r²SCAN+rVV10 run on ZnAl10O16 [R3m] finished: unit-cell volume (hexagonal axes) = 747.6 Å³, number of atoms in the cell = 81
DFT (PBEsol) run on barium lithium hafnium sulfide Ba2Li2HfS5 [No. 12] finished: unit-cell volume (Z = 2) = 449.2 Å³
DFT (r2SCAN) run on ordered Ta1.5Nb0.5MoCN2 [No. 6] finished: unit-cell volume (12 atoms) = 128.0 Å³
DFT (PBEsol) run on LuHOSe [No. 11] finished: unit-cell volume (8 atoms) = 123.5 Å³, volume per atom = 15.43 Å³
DFT (PBEsol) run on MoMn [Cmmm] finished: unit-cell volume (Z = 2) = 52.86 Å³
DFT (r2SCAN) run on CuNiCo4S8 [F-43m] finished: unit-cell volume = 820.8 Å³, number of atoms in the cell = 56, volume per atom = 14.66 Å³
DFT (r2SCAN) run on Y-Sc-Zn compound YSc2Zn6 [No. 191] finished: unit-cell volume = 162.7 Å³, number of atoms in the cell = 9, volume per atom = 18.08 Å³
PET-OMat-S (machine-learned potential) run on In2Ga2ZnCuO8 [No. 6] finished: unit-cell volume (Z = 1) = 169.4 Å³